Simulation summary

## MnNi2Pt [P4/mmm, tetragonal]
GGA-PBEsol results
remark: without LO-TO splitting
top zone-centre optical mode: 266 1/cm

## C2H5Cl [P21/c, monoclinic], at 1 GPa
rVV10 results
remark: without LO-TO splitting
top zone-centre optical mode: 3094 1/cm

## C3Si2Zr [Imm2, orthorhombic]
HSE results
remark: without LO-TO splitting
top zone-centre optical mode: 812 1/cm

## Y2AuGe [Amm2]
GGA-PBEsol results
remark: without LO-TO splitting
top zone-centre optical mode: 188 1/cm

## FeGa2O12P3 [C2, monoclinic]
r2SCAN+U results
remark: without LO-TO splitting
top zone-centre optical mode: 1182 1/cm

## AlInN2 [R-3m, rhombohedral]
r²SCAN results
remark: without LO-TO splitting
top zone-centre optical mode: 636 1/cm

## CoMoNb2 [P4/mmm, tetragonal], +2.4% uniaxial strain along [001]
r²SCAN results
remark: without LO-TO splitting
top zone-centre optical mode: 242 1/cm

## Bi2O12Sr2Ti3Zn [Cm, monoclinic]
r²SCAN results
remark: without LO-TO splitting
top zone-centre optical mode: 787 1/cm

## CuSe2Y [R-3m, rhombohedral]
r²SCAN results
remark: without LO-TO splitting
top zone-centre optical mode: 319 1/cm

## MnGaF5·2H2O [Imma, orthorhombic]
r2SCAN+U results
remark: without LO-TO splitting
top zone-centre optical mode: 3629 1/cm

## BiCaO6SrY [P-1, triclinic]
r²SCAN results
remark: without LO-TO splitting
top zone-centre optical mode: 659 1/cm

## GeS3Si [P21/c, monoclinic]
r2SCAN+rVV10 results
remark: without LO-TO splitting
top zone-centre optical mode: 604 1/cm

## CCoCuLa2 [P4/mmm, tetragonal]
SevenNet-0 (machine-learned potential) results
remark: without LO-TO splitting
top zone-centre optical mode: 842 1/cm

## full-Heusler AlFe2Ta [Fm-3m, cubic], at 16 GPa
r²SCAN results
remark: without LO-TO splitting
top zone-centre optical mode: 383 1/cm

## SbSO [I4/mmm], +2% uniaxial strain along [110], other dimensions held
PET-MAD-S 1.6 (machine-learned potential) results
remark: without LO-TO splitting
top zone-centre optical mode: 522 1/cm

## Ag2HgS4Sn [I-42m, tetragonal]
MACE-MPA-0 (machine-learned potential) results
remark: without LO-TO splitting
top zone-centre optical mode: 298 1/cm

## HfO6PbSn2 [P4mm, tetragonal]
MACE-MPA-0 (machine-learned potential) results
remark: without LO-TO splitting
top zone-centre optical mode: 684 1/cm

## CuYZn4 [R3m, rhombohedral]
r²SCAN results
remark: without LO-TO splitting
top zone-centre optical mode: 254 1/cm

## MoPt2-type VPt2 [Immm], -1.5% biaxial strain in the (010) plane
SG4 results
remark: without LO-TO splitting
top zone-centre optical mode: 240 1/cm

## AuCoK2O4 [Amm2, orthorhombic]
SevenNet-0+D3(BJ) (machine-learned potential) results
remark: without LO-TO splitting
top zone-centre optical mode: 578 1/cm

## LaRh3Ga2 [P6/mmm]
r²SCAN results
remark: has imaginary modes; without LO-TO splitting
top zone-centre optical mode: 281 1/cm

## In2Si4O11 [P-1]
MACE-MPA-0+D3(BJ) (machine-learned potential) results
remark: without LO-TO splitting
top zone-centre optical mode: 1010 1/cm

## BHf5N4 [I4/m, tetragonal]
r²SCAN results
remark: without LO-TO splitting
top zone-centre optical mode: 682 1/cm

## Hf3Ir6LiMg2 [Immm, orthorhombic]
r²SCAN results
remark: without LO-TO splitting
top zone-centre optical mode: 407 1/cm

## BaBi2Te4 [R-3m]
r2SCAN+rVV10 results
remark: without LO-TO splitting
top zone-centre optical mode: 142 1/cm

## Al4PNSb2 [P-4m2]
GGA-PBEsol results
remark: without LO-TO splitting
top zone-centre optical mode: 427 1/cm

## delafossite CoO2Pt
vdW-DF-C09 results
remark: without LO-TO splitting
top zone-centre optical mode: 706 1/cm
experiment: highest zone-centre phonon = 728 cm⁻¹ (delafossite, A1g, highest of Raman-active modes only, Raman scattering)

## GeS [P4/nmm]
r2SCAN+rVV10 results
remark: has imaginary modes; without LO-TO splitting
top zone-centre optical mode: 260 1/cm

## AsH4P3Ra4 [R3m, rhombohedral]
r²SCAN results
remark: without LO-TO splitting
top zone-centre optical mode: 2218 1/cm

## Cu2SSe3SiZn [Cm, monoclinic], +1.6% biaxial strain in the (001) plane
r²SCAN results
remark: without LO-TO splitting
top zone-centre optical mode: 446 1/cm

## YNbO4 [Cmmm]
GGA-PBEsol results
remark: without LO-TO splitting
top zone-centre optical mode: 784 1/cm
experiment: YNbO4 (M fergusonite (monoclinic), C2/c): highest zone-centre phonon = 815 cm⁻¹ (powder, Raman-active modes only, Raman spectroscopy)

## AlSe, 2D sheet
MACE-MPA-0 (machine-learned potential) results
remark: without LO-TO splitting
top zone-centre optical mode: 421 1/cm